{"formula": "BaAg₂GeTeS₃", "sg": "P1, triclinic", "xc": "r2SCAN+rVV10 and r2SCAN", "remark": "signs depend on the cell's orientation", "piezoelectric charge constant (d21) [pC/N]": 7.4, "piezoelectric charge constant (d22) [pC/N]": -12.2, "piezoelectric charge constant (d23) [pC/N]": 6.3, "piezoelectric charge constant (d24) [pC/N]": 4.3, "piezoelectric charge constant (d25) [pC/N]": 2.2, "piezoelectric charge constant (d26) [pC/N]": 16.3}
{"formula": "C₁₀H₈I₂N₂Pt", "sg": "C2/c, monoclinic", "xc": "HSE06", "computed energy band gap [eV]": 2.48}
{"formula": "MgNi₂RhN", "sg": "P4/mmm, tetragonal", "xc": "r2SCAN", "Fermi-level density of states [per eV per atom]": 0.79}
{"formula": "Ba₂MgPd₂", "sg": "C2/m, monoclinic", "xc": "r2SCAN", "L*": 73, "CIELAB a* (+ red, − green)": 0.00, "b* value": 4, "colour coordinate C* (CIELAB)": 4}
{"formula": "C16H14CuI2N2O5", "sg": "P-1", "xc": "r2SCAN+rVV10", "magnitude of m_s(Cu) with SOC [μ_B]": 0.67, "total spin moment (SOC included) [μB per formula unit]": 1.00}
{"formula": "K₅CuP₂", "sg": "R-3m, rhombohedral", "xc": "PET-OMat-S (machine-learned potential)", "remark": "without LO-TO splitting", "highest-frequency Γ mode without LO–TO splitting [1/cm]": 317}
{"formula": "Ra₂LaRuO₆", "sg": "Fm-3m, cubic", "xc": "r2SCAN", "EFG tensor eigenvalue V_zz for Ra [×10²¹ V/m²]": 0.50, "EFG tensor eigenvalue V_zz for La [×10²¹ V/m²]": -0.26, "La quadrupolar coupling magnitude [MHz]": 1.28, "highest pure quadrupole resonance frequency of lanthanum [MHz]": 0.274, "EFG tensor eigenvalue V_zz for Ru [×10²¹ V/m²]": 0.029}
{"formula": "MgFeNi₂C", "sg": "P4/mmm, tetragonal", "case": "uniaxial strain ∥ [100]: -0.5%", "xc": "PBEsol", "lowest zone-centre optic mode frequency (negative when imaginary) [1/cm]": 110.1}
{"formula": "β-V₂O₅", "case": "+2.4% equibiaxial strain in (001)", "xc": "rVV10", "computed energy band gap [eV]": 1.34, "experiment": "unstrained V2O5 (Pmmn): band gap 2.34 eV"}
{"formula": "MgHg2Cd3S3Te3", "sg": "P31m", "xc": "LDA", "B_0 [GPa]": 52}
{"formula": "CaFe₃O(PO₄)₃", "sg": "P2₁/m, monoclinic", "case": "evaluated at temperature T = 300 K", "xc": "r2SCAN+U", "frequency at which the normalised accumulated lattice thermal conductivity reaches 50% [1/cm]": 63, "frequency at which the normalised accumulated lattice thermal conductivity reaches 90% [1/cm]": 191}
{"formula": "Cd₃Pt/a-HfSiO₄ gate stack", "xc": "r2SCAN", "remark": "a learned potential made the glass; this method failed a lab check: effective work function on HfO₂", "effective work function [eV]": 4.12}